According to G0W0 from r2SCAN, Ag2CdSiTe3Se [P1, triclinic] has a smallest direct quasiparticle gap from G0W0 on top of r2SCAN of 1.64 eV and an Eg,dir − Eg (G0W0 on r2SCAN) of 0.00 eV.
According to r2SCAN, a-Zr14.3La11.1Hf10.4O60.3N3.9 (remark: a learned potential made the glass) has a static relative permittivity of 20.765.
According to r2SCAN, Y6C2NSe3 [C2/m] has an elastic tensor component C44 of 81.8 GPa, an elastic tensor component C55 of 81.5 GPa, an elastic tensor component C66 of 69.8 GPa, an elastic tensor component C15 of -13.3 GPa, an elastic tensor component C25 of 13.3 GPa and an elastic tensor component C35 of 0.2 GPa.
At the r2SCAN level, GdMoO4F [P21/c, monoclinic] shows an effective mass of holes at an angle of 21° to [101] of 2.7 m_0, a m*h,b of 3.5 m_0 and an effective mass of holes at an angle of 5° to [10−1] of 29 m_0.
At the HSE06+SOC level, the In0.125Ga0.875As0.5625Sb0.4375/In0.1875Al0.3125Ga0.5As heterojunction grown on AlAs0.6875Sb0.3125(001) shows a conduction band lineup (In0.1875Al0.3125Ga0.5As measured from In0.125Ga0.875As0.5625Sb0.4375) of 0.093 eV, a valence band lineup (In0.125Ga0.875As0.5625Sb0.4375 measured from In0.1875Al0.3125Ga0.5As) of 0.555 eV, a calculated band gap of In0.125Ga0.875As0.5625Sb0.4375 of 0.653 eV and a calculated band gap of In0.1875Al0.3125Ga0.5As of 1.301 eV.
At the r2SCAN level, a Bi dopant on a Se site in wurtzite MgSe (1 in 36) shows a substitution energy of 4.16 eV.
At the HSE06+SOC level, hole carriers in BaGa2SiS6 [P1, triclinic] shows a thermoelectric power (TEP) at 900 K with doping of 1e+18 per cubic centimetre of 799 μV K⁻¹, a thermoelectric power (TEP) at 900 K with doping of 1e+19 per cubic centimetre of 600 μV K⁻¹, a thermoelectric power (TEP) at 900 K with doping of 1e+20 per cubic centimetre of 402 μV K⁻¹ and a thermoelectric power (TEP) at 900 K with doping of 1e+21 per cubic centimetre of 204 μV K⁻¹.
At the r2SCAN level, TaTiMo3 [I4mm, tetragonal] shows a heat of formation of -0.14 eV per atom.
According to r2SCAN+SOC, Ca3Co4P4 [I-43m] has a spin magnetization μ₀M of 0.14 T.
According to r2SCAN, Sc4NbN5 [Immm] has a shear modulus of elasticity of 179 GPa, a tensile modulus of 430 GPa, a Poisson's coefficient ν of 0.20, a ρ of 5.12 g/cm3, a hydrostatic bulk modulus of 237 GPa and an elastic anisotropy index Aᵁ of 0.01.
At the r2SCAN level, Li2CuCoO4 (001) [Imma, orthorhombic] (remark: may be polar) shows an E_surf of 1.03 J/m^2.
At the r2SCAN level, CrV3Se6 [P-1] shows a one-dimensional r.m.s. amplitude of vibration of chromium atoms at 0 K of 0.045 Å, a one-dimensional r.m.s. amplitude of vibration of vanadium atoms at 0 K of 0.048 Å and a one-dimensional r.m.s. amplitude of vibration of selenium atoms at 0 K of 0.042 Å.
According to r2SCAN, LaY2Cu4Ga2 [C2/m, monoclinic] has a density of states at the Fermi level of 0.73 per eV per atom.
According to r2SCAN+rVV10, Ta<sub>2</sub>O<sub>5</sub>-TiO<sub>2</sub> glass (42.5 mol% TiO<sub>2</sub>, balance Ta<sub>2</sub>O<sub>5</sub>) (remark: a learned potential made the glass) has a harmonic heat capacity at 100 K of 0.141 kJ/(kg K), a harmonic heat capacity at 150 K of 0.211 kJ/(kg K), a harmonic heat capacity at 200 K of 0.265 kJ/(kg K), a harmonic heat capacity at 250 K of 0.306 kJ/(kg K), a harmonic heat capacity at room temperature of 0.337 kJ/(kg K) and a harmonic heat capacity at 400 K of 0.378 kJ/(kg K).
According to GW (G0W0 from r2SCAN), La4Se7S [P1, triclinic] has a calculated direct band gap of 1.55 eV, a quasiparticle weight at the valence band maximum of 0.76, a quasiparticle residue at the bottom of the conduction band of 0.79, a calculated band gap including spin-orbit coupling of 0.75 eV and a calculated minimum vertical band gap in the presence of SOC of 1.54 eV.
At the r2SCAN level, LaPt5 (10-10) [P6/mmm, hexagonal] (top layer a half layer of LaPt, then Pt) shows an E_surf of 1.82 J/m^2.
According to r2SCAN+rVV10, C20H6F8N6O6 [P-1, triclinic] has an elastic tensor component C45 of -1.5 GPa, an elastic tensor component C46 of -1.6 GPa and an elastic tensor component C56 of 0.6 GPa.
Experiment gives Hg (solid, R-3m) a work function of 4.43 eV (polycrystal, 173 K). According to r2SCAN, the (10-11) surface of Hg [R-3m] has an E_vac − EF of 4.09 eV.
According to r2SCAN, BaCa2Ag2In2 [R-3m, rhombohedral] has a Ba 5d PDOS at EF (states/eV/Ba atom) of 0.65, a Ca 3d PDOS at EF (states/eV/Ca atom) of 0.56, an Ag 4d PDOS at EF (states/eV/Ag atom) of 0.084, an In 5s PDOS at EF (states/eV/In atom) of 0.024 and an In 5p PDOS at EF (states/eV/In atom) of 2.00.
According to r2SCAN, Sc2Pd2Zn [Immm, orthorhombic] has a Re εr at 633 nm wavelength of -4.0 and a dielectric loss factor ε″ at 633 nm wavelength of 12.
According to r2SCAN, MnSb2S4 [Pnma, orthorhombic] has an elastic tensor component C11 of 43.5 GPa, an elastic tensor component C12 of 25.9 GPa, an elastic tensor component C13 of 16.8 GPa, an elastic tensor component C22 of 91.9 GPa, an elastic tensor component C23 of 21.2 GPa and an elastic tensor component C33 of 33.2 GPa.
At the r2SCAN level, Na5ErMo4O16 [I41/a] shows an electron polaron coupling constant α of 6.13, a hole polaron coupling constant (Froehlich alpha) of 8.85 and a mean polar LO phonon energy of 52 meV.
According to r2SCAN+rVV10, LiCa2NpSe4 [P2/m, monoclinic] has a m*h,b of 0.19 m_0, a mh* along [101] of 2.3 m_0 and a mh* along [10−1] of 27 m_0.
According to TASK, MgAg2Al2 [C2/m, monoclinic] (+1.2% biaxial strain in the (001) plane) has a near-Fermi-level density of states (DOS, window half-width ≈ 0.2 eV) of 0.227 states/eV per atom.